Compound, Symmetry, Method, Result
Cs2NiPu3O12, P-1, r2SCAN+U, NN Pu–O separation 1.84 Å; NN Ni–O separation 2.02 Å; NN Cs–O separation 3.24 Å
TlKBr₄, Pnna, r2SCAN+rVV10, NN Tl–Br separation 2.59 Å; NN K–Br separation 3.33 Å
GaCuIrNi, F4̄3m, r²SCAN, NN Ir–Cu separation 2.53 Å; NN Ni–Cu separation 2.53 Å; NN Ni–Ga separation 2.53 Å
Tl3V5O14, P31m, r²SCAN, NN V–O separation 1.60 Å; NN Tl–O separation 2.86 Å